## YGa2Al3N6 (Cm)
DFT-PBE results
volume of the conventional unit cell: 291.3 Å³
number of atoms in the cell: 24

## Ti2PtS4Se2 (P3m1)
HSE06+D3(BJ) results
unit cell volume (9 atoms): 169.9 Å³

## Tl4Au6S5 (P31m)
PW91 results
unit cell volume: 419.0 Å³
number of atoms in the cell: 15

## BaPd2As2 (P4/mmm)
vdW-DF-C09 results
unit cell volume: 106.4 Å³
number of atoms in the cell: 5
volume per atom: 21.28 Å³

## Sc4RhCo2Ag (R-3m)
DFT-HSE06 results
remark: doubtful: a missing or small moment may come from starting with too little spin, or none
conventional cell volume (hexagonal axes): 398.7 Å³
number of atoms in the cell: 24
volume per atom: 16.61 Å³

## ErTiSi (P4/nmm)
MACE-MPA-0 (machine-learned potential) results
volume of the conventional unit cell: 118.6 Å³
number of atoms in the cell: 6

## YAg (Cmcm)
SCAN+rVV10 results
unit cell volume (8 atoms): 192.3 Å³

## K2CaCdBi2 (P-4m2)
DFT-PBEsol results
volume of the conventional unit cell: 212.0 Å³
number of atoms in the cell: 6

## GaAl3As2BiSb (Cm)
PET-OMat-S (machine-learned potential) results
volume of the unit cell: 439.4 Å³
number of atoms in the cell: 16

## InAlPAs (P3m1)
revTPSS results
volume of the conventional unit cell: 97.07 Å³
number of formula units Z: 1
volume per atom: 24.27 Å³

## V2Ru3Si (Cmmm)
DFT-r2SCAN results
volume of the conventional unit cell: 312.7 Å³
number of formula units Z: 4

## Cd4Zn6Te3SSe6 (Pm)
Stillinger-Weber (force field) results
volume of the unit cell: 519.1 Å³
number of atoms in the cell: 20
volume per atom: 25.95 Å³

## Sc3AlSi (Pm-3m)
DFT-r2SCAN results
volume of the conventional unit cell (Z = 1): 122.8 Å³

## SbP3S2Se4 (Cm)
r2SCAN+D3(BJ) results
unit cell volume (Z = 2): 465.0 Å³

## GeSiO4 (P21/c)
PET-OMAD-S (machine-learned potential) results
volume of the unit cell (12 atoms): 103.3 Å³
volume per atom: 8.610 Å³

## MgZnGe (P63/mmc)
DFT-HSE06 results
cell volume: 113.2 Å³
number of formula units Z: 2

## LiTlRe2O8 (P-3)
r2SCAN+rVV10 results
unit cell volume (Z = 1): 188.4 Å³

## Lu6TaNbO14 (C2/m)
DFT-PBE results
cell volume: 553.6 Å³
number of formula units Z: 2

## NaAsSe2 (R3m)
DFT-r2SCAN results
unit cell volume (hexagonal axes): 279.3 Å³
number of atoms in the cell: 12

## Mg6Te5Se (C2/m)
LAK results
volume of the conventional unit cell (Z = 2): 624.8 Å³
volume per atom: 26.04 Å³

## WCrO6 (P4/mmm)
PET-OMat-S (machine-learned potential) results
cell volume: 110.3 Å³
number of formula units Z: 1

## Pt6Si2Ge (P-6)
PET-OMat-S (machine-learned potential) results
unit cell volume: 136.7 Å³
number of formula units Z: 1
volume per atom: 15.19 Å³

## Nb3V2Zn (Cmmm)
DFT-PBEsol results
cell volume: 184.4 Å³
number of atoms in the cell: 12
volume per atom: 15.36 Å³

## Fe3In2Si4 (Cmcm)
HISS results
cell volume V: 480.1 Å³
number of atoms in the cell: 36

## lithium bismuthate (Pnma)
DFT-r2SCAN results
cell volume (Z = 4): 232.2 Å³
volume per atom: 11.61 Å³

## In3GaPAs3 (Cm)
DFT-HSE06 results
volume of the unit cell (16 atoms): 421.2 Å³

## LaNi2P2 (I4/mmm)
DFT-PBEsol results
unit cell volume (Z = 2): 149.2 Å³

## Cu2BiScSe4 (Amm2)
WC results
volume of the conventional unit cell: 395.5 Å³
number of atoms in the cell: 16
volume per atom: 24.72 Å³

## calcium monoaluminate (P21/m)
rigid-ion Morse (force field) results
unit cell volume (Z = 2): 143.5 Å³

## BaBi2S4 (R-3m)
rVV10 results
unit-cell volume (hexagonal axes, Z = 3): 597.7 Å³

## MoIr2Al8 (Immm)
DFT-r2SCAN results
cell volume V (22 atoms): 331.8 Å³

## rhombohedral elemental bismuth
revPBE+D3(BJ) results
unit-cell volume (hexagonal axes, 6 atoms): 202.5 Å³